Calculated properties

According to MS-B86bl, ScAlPAs [R3m] has a unit cell volume (hexagonal axes, Z = 6) of 601.7 Å³ and a volume per atom of 25.07 Å³.